Simulation summary

We ran r2SCAN on RhPt8Al2 (C2/m) and found that its states at the Fermi level is 0.86 per eV per atom.